C2CaN2O2 (R3c) | the RPA on the rivals' mixture (on r2SCAN's orbitals) | RPA energy with respect to decomposition products 55 meV atom⁻¹